First-principles data

When K₂Na₂SrP₂ (space group R3̄m) is calculated with r²SCAN+rVV10, the V/N is 27 Å³/atom.